Computed values

r2SCAN+rVV10 and r2SCAN run on BeSiSb2 (I-42d) finished: dimensionless Fröhlich coupling strength for electrons = 0.027, electron polaron binding energy = 0.78 meV, electron-polaron mass m_pol = 0.32 m₀, hole Fröhlich parameter α_h = 0.026, polaron binding energy for holes = 0.75 meV, polaron-renormalized hole effective mass = 0.28 m₀
DFT-r2SCAN run on GaLi3N2 (Ia-3) finished: dimensionless Fröhlich coupling strength for electrons = 0.902, electron polaron binding energy = 76 meV, electron-polaron mass m_pol = 0.42 m₀, hole Fröhlich parameter α_h = 1.74, polaron binding energy for holes = 148 meV, polaron-renormalized hole effective mass = 1.9 m₀
DFT-r2SCAN run on Pd3Sr2O8 (C2/m) finished: dimensionless Fröhlich coupling strength for electrons = 1.91, electron polaron binding energy = 99 meV, electron-polaron mass m_pol = 3.2 m₀, hole Fröhlich parameter α_h = 2.58, polaron binding energy for holes = 137 meV, polaron-renormalized hole effective mass = 7.9 m₀
r2SCAN+rVV10 and r2SCAN run on Sb2Se2S (R3m) finished: dimensionless Fröhlich coupling strength for electrons = 0.561, electron polaron binding energy = 12 meV, electron-polaron mass m_pol = 0.25 m₀, hole Fröhlich parameter α_h = 0.900, polaron binding energy for holes = 20 meV, polaron-renormalized hole effective mass = 0.79 m₀
DFT-r2SCAN run on α-P3N5 (C2/c) finished: dimensionless Fröhlich coupling strength for electrons = 2.12, electron polaron binding energy = 202 meV, hole Fröhlich parameter α_h = 1.91, polaron binding energy for holes = 185 meV, polaron-renormalized hole effective mass = 1.5 m₀, average LO phonon energy = 96 meV
r2SCAN+rVV10 and r2SCAN run on NbS2F2 (P-1) finished: dimensionless Fröhlich coupling strength for electrons = 1.74, electron polaron binding energy = 101 meV, hole Fröhlich parameter α_h = 2.50, polaron binding energy for holes = 145 meV, average LO phonon energy = 56 meV
DFT-r2SCAN run on RbSbB2O6 (Cc) finished: dimensionless Fröhlich coupling strength for electrons = 2.59, electron polaron binding energy = 160 meV, electron-polaron mass m_pol = 1.0 m₀, hole Fröhlich parameter α_h = 6.71, average LO phonon energy = 59 meV
DFT-r2SCAN run on V4Ba2Te3O18 (C2/c) finished: dimensionless Fröhlich coupling strength for electrons = 9.26, average LO phonon energy = 53 meV
DFT-r2SCAN run on Ca2MgTeO6 (C2/m) finished: dimensionless Fröhlich coupling strength for electrons = 2.51, electron polaron binding energy = 164 meV, electron-polaron mass m_pol = 0.92 m₀, hole Fröhlich parameter α_h = 5.07, polaron binding energy for holes = 347 meV, average LO phonon energy = 63 meV
DFT-r2SCAN run on Nb2BaF12 (P1) finished: dimensionless Fröhlich coupling strength for electrons = 32.0, hole Fröhlich parameter α_h = 28.9, average LO phonon energy = 39 meV
r2SCAN+rVV10 and r2SCAN run on ErTlP2Se6 (P21) finished: dimensionless Fröhlich coupling strength for electrons = 2.03, electron polaron binding energy = 32 meV, electron-polaron mass m_pol = 2.2 m₀, hole Fröhlich parameter α_h = 1.58, polaron binding energy for holes = 25 meV, polaron-renormalized hole effective mass = 1.2 m₀
DFT-r2SCAN run on TiMgN2 (Pnma) finished: dimensionless Fröhlich coupling strength for electrons = 1.52, electron polaron binding energy = 107 meV, electron-polaron mass m_pol = 1.1 m₀, hole Fröhlich parameter α_h = 1.06, polaron binding energy for holes = 74 meV, polaron-renormalized hole effective mass = 0.51 m₀